Simulation summary

* Na$_{10}$EuSn$_{12}$ (space group I-43m): r2SCAN shifted to the HSE06 gap long-wavelength refractive index 3.63, high-frequency dielectric constant ε$_{∞}$ 13.2, n(589 nm) 4.42, photon energy at which the direct absorption coefficient reaches 1 μm⁻¹ 1.08 eV, calculated E$_{onset}$ − E$_{g}$ 0.06 eV, photon energy at which the direct absorption coefficient reaches 10 μm⁻¹ 1.68 eV